DFT results

monoclinic Au4ZnIn (space group #11) by DFT (r2SCAN) → Fermi-level density of states 0.32 per eV per atom
orthorhombic Ba3Ga2Pb2 (space group #71) by DFT (r2SCAN) → Fermi-level density of states 0.32 per eV per atom
BaIn(AsO4)2 (space group C2/m) by DFT (r2SCAN) → Fermi-level density of states 0.36 per eV per atom
Ir3Te2Se4 (space group C2/m) by DFT (r2SCAN) → Fermi-level density of states 0.30 per eV per atom
Ag4Ga3 (space group R-3) by DFT (r2SCAN) → Fermi-level density of states 0.28 per eV per atom
trigonal AgNi2Se3 (space group #164) by DFT (r2SCAN) → Fermi-level density of states 0.092 per eV per atom
LaCuGeF (space group P4/nmm) by DFT (r2SCAN) → Fermi-level density of states 0.35 per eV per atom
Heusler Rh2CuSn (space group Fm-3m) by DFT (r2SCAN) → Fermi-level density of states 0.39 per eV per atom
orthorhombic Co3Pt2 (space group #43) by DFT (r2SCAN) → Fermi-level density of states 0.78 per eV per atom
rhombohedral Zr2PtZn16 (space group #160) by DFT (r2SCAN) → Fermi-level density of states 0.29 per eV per atom
orthorhombic FrCm2Cl8 (space group #65) by r²SCAN+rVV10 → Fermi-level density of states 0.042 per eV per atom
orthorhombic La2ScGe2 (space group #71) by DFT (r2SCAN) → Fermi-level density of states 0.43 per eV per atom
orthorhombic Cu2ZrSi (space group #63) by DFT (r2SCAN) → Fermi-level density of states 0.33 per eV per atom
La3Pd4 (space group R-3) by DFT (r2SCAN) → Fermi-level density of states 0.60 per eV per atom
trigonal BaMgZn2In2 (space group #164) by DFT (r2SCAN) → Fermi-level density of states 0.41 per eV per atom
tetragonal FeCo2NiN (space group #123) by DFT (r2SCAN) → Fermi-level density of states 0.66 per eV per atom